Computed values

In the lab, ScNi2B2C (I4/mmm) shows a superconducting temperature of 15 K (LuNi2B2C type). isotropic Eliashberg theory in r2SCAN predicts that tetragonal ScNi2B2C (scandium nickel borocarbide) [I4/mmm, no. 139] (spin-orbit: if heavy) has a superconducting temperature by isotropic Eliashberg theory of 22.8 K.